DFT results

Ti<sub>3</sub>In intermetallic (space group Pm-3m, no. 221) by r²SCAN → conventional cell volume 71.66 Å³, number of formula units Z 1
(C<sub>2</sub>H<sub>8</sub>N)<sub>2</sub>(Br<sub>2</sub>)Br<sub>2</sub> (space group C2/m, no. 12) by vdW-DF2 → conventional cell volume 675.0 Å³, number of atoms in the cell 52
Ba<sub>4</sub>Cu<sub>3</sub>ScO<sub>9</sub> (barium copper scandium oxide) (space group Pm-3n, no. 223) by r2SCAN+U → conventional cell volume 502.5 Å³, number of formula units Z 2
1T-titanium disulphide (space group P-3m1, no. 164) by rev-vdW-DF2 → conventional cell volume (3 atoms) 56.01 Å³, volume per atom 18.67 Å³
Ga<sub>2</sub>AlB<sub>3</sub> (gallium aluminum boride) (space group P-3, no. 147) by r²SCAN → conventional cell volume (Z = 12) 874.8 Å³, volume per atom 12.15 Å³
RhPdSn4 (space group P4/mmm) by r²SCAN → conventional cell volume 131.3 Å³, number of formula units Z 1
ordered Hf<sub>0.5</sub>Ti<sub>0.5</sub>O<sub>2</sub> (space group P2/c, no. 13) by r2SCANh → conventional cell volume (12 atoms) 131.8 Å³
MgCd2S2Te (space group Cm) by MACE-MPA-0 (machine-learned potential) → conventional cell volume 343.0 Å³, number of formula units Z 2
rutile titanium(IV) oxide by GFN1-xTB (tight binding) → conventional cell volume (6 atoms) 55.56 Å³, volume per atom 9.259 Å³
delafossite CuCoO<sub>2</sub> by r²SCAN → conventional cell volume (hexagonal axes, Z = 3) 117.5 Å³
Ga<sub>6</sub>P<sub>3</sub>SbAs<sub>2</sub> (space group Cm, no. 8) by LDA → conventional cell volume 522.0 Å³, number of formula units Z 2, volume per atom 21.75 Å³
monoclinic germanium monoarsenide by optB88-vdW → conventional cell volume (24 atoms) 591.7 Å³, volume per atom 24.66 Å³